r²SCAN predicts that Li4Y3PuSe8 (space group R-3m) has a sizes of spin moments (with spin-orbit coupling, Pu) of 4.62 μB.
r²SCAN+rVV10 gives Rb3La2NpSe6 (space group C2/m) a sizes of spin moments (with spin-orbit coupling, Np) of 3.62 μB and a net spin moment (with spin-orbit coupling) of 3.88 μB per formula unit.
r²SCAN+rVV10 predicts that Rb2YPaSe4 (space group P2/m) has a sizes of spin moments (with spin-orbit coupling, Pa) of 1.22 μB.
r²SCAN+U gives RbKPuF6 (space group P-31c) a sizes of spin moments (with spin-orbit coupling, Pu) of 3.36 μB and a net spin moment (with spin-orbit coupling) of 3.86 μB per formula unit.
r²SCAN predicts that Cr2Ni9Sb (space group P4/mmm) has a sizes of spin moments (with spin-orbit coupling, Cr) of 2.57 μB and a net spin moment (with spin-orbit coupling) of 4.98 μB per formula unit.
r²SCAN gives FeCoIr4 (space group Cmc21) a sizes of spin moments (with spin-orbit coupling, Fe) of 3.15 μB and a sizes of spin moments (with spin-orbit coupling, Co) of 1.89 μB.
r²SCAN predicts that Yb3Cu4Ge4 (space group Immm) has a sizes of spin moments (with spin-orbit coupling, Yb) of 0.23 μB and a net spin moment (with spin-orbit coupling) of 0.74 μB per formula unit.
r²SCAN+U gives Ca2MnNpO6 (space group R-3) a sizes of spin moments (with spin-orbit coupling, Mn) of 4.05 μB, a sizes of spin moments (with spin-orbit coupling, Np) of 1.28 μB and a net spin moment (with spin-orbit coupling) of 5.92 μB per formula unit.
r²SCAN predicts that Hf2VAuN (space group P4/mmm) has a sizes of spin moments (with spin-orbit coupling, V) of 1.55 μB.
r²SCAN+U predicts that NaLi2NpO4 (space group I-4m2) has a sizes of spin moments (with spin-orbit coupling, Np) of 1.61 μB.
r²SCAN predicts that SrNi2Ir (space group R3m) has a sizes of spin moments (with spin-orbit coupling, Ni) of 0.34 μB, a sizes of spin moments (with spin-orbit coupling, Ir) of 0.31 μB and a net spin moment (with spin-orbit coupling) of 0.89 μB per formula unit.
r²SCAN predicts that TlRu2O8 (space group C2/m) has a sizes of spin moments (with spin-orbit coupling, Ru) of 0.20 μB and a net spin moment (with spin-orbit coupling) of 0.99 μB per formula unit.
r²SCAN predicts that Rb4CaPu3O12 (space group Im-3m) has a sizes of spin moments (with spin-orbit coupling, Pu) of 1.81 μB and a net spin moment (with spin-orbit coupling) of 5.65 μB per formula unit.
r²SCAN+U gives Li2LaNpF8 (space group I-4) a sizes of spin moments (with spin-orbit coupling, Np) of 3.38 μB and a net spin moment (with spin-orbit coupling) of 3.88 μB per formula unit.
r²SCAN predicts that TiW (space group P21/m) has a sizes of spin moments (with spin-orbit coupling, Ti) of 0.24 μB.
r²SCAN+U+rVV10 gives FeUCl6 (space group C2/m) a sizes of spin moments (with spin-orbit coupling, Fe) of 3.61 μB, a sizes of spin moments (with spin-orbit coupling, U) of 1.75 μB and a net spin moment (with spin-orbit coupling) of 2.11 μB per formula unit.
r²SCAN gives Li2CrHfS4 (space group P2/m) a sizes of spin moments (with spin-orbit coupling, Cr) of 3.32 μB.
r²SCAN+rVV10 predicts that MnSn2SbTe5 (space group Cmc21) has a sizes of spin moments (with spin-orbit coupling, Mn) of 3.88 μB.
r²SCAN+rVV10 predicts that EuSn2O2(OH)2 (space group P21) has a sizes of spin moments (with spin-orbit coupling, Eu) of 6.52 μB.
r²SCAN gives Cs2OsF6 (space group I4/mmm) a sizes of spin moments (with spin-orbit coupling, Os) of 0.90 μB.
r²SCAN+rVV10 predicts that AmS2Br2 (space group C2/m) has a sizes of spin moments (with spin-orbit coupling, Am) of 5.51 μB and a sizes of spin moments (with spin-orbit coupling, S) of 0.19 μB.
r²SCAN predicts that CeRhTe (space group F-43m) has a sizes of spin moments (with spin-orbit coupling, Ce) of 0.93 μB and a net spin moment (with spin-orbit coupling) of 0.99 μB per formula unit.
r²SCAN predicts that Zr3CoIr2Ga2Al (space group Amm2) has a sizes of spin moments (with spin-orbit coupling, Co) of 0.93 μB and a net spin moment (with spin-orbit coupling) of 0.75 μB per formula unit.
r²SCAN predicts that Sr2BiMgO6 (space group P21/c) has a sizes of spin moments (with spin-orbit coupling, O) of 0.16 μB and a net spin moment (with spin-orbit coupling) of 1.00 μB per formula unit.
r²SCAN+rVV10 predicts that NpSnBr5 (space group P21/m) has a sizes of spin moments (with spin-orbit coupling, Np) of 3.59 μB and a net spin moment (with spin-orbit coupling) of 3.88 μB per formula unit.
r²SCAN gives Na2BiPuS4 (space group P2/m) a sizes of spin moments (with spin-orbit coupling, Pu) of 4.54 μB.
r²SCAN predicts that BiOs2O6 (space group C2/c) has a sizes of spin moments (with spin-orbit coupling, Os) of 0.04 μB.
r²SCAN predicts that Hf4Fe2Ga5 (space group P2/m) has a sizes of spin moments (with spin-orbit coupling, Fe) of 1.39 μB and a net spin moment (with spin-orbit coupling) of 1.64 μB per formula unit.
r²SCAN+rVV10 gives Na3Mn2Te4 (space group C2/c) a sizes of spin moments (with spin-orbit coupling, Mn) of 4.13 μB.
r²SCAN gives Ca2NiPtN (space group P4/mmm) a sizes of spin moments (with spin-orbit coupling, Ni) of 0.50 μB.
r²SCAN predicts that BiMn7O12 (space group Cm) has a sizes of spin moments (with spin-orbit coupling, Mn) of 3.38 μB and a net spin moment (with spin-orbit coupling) of 27.98 μB per formula unit.
r²SCAN+U gives BiMn2O6 (space group P-31m) a sizes of spin moments (with spin-orbit coupling, Mn) of 2.56 μB.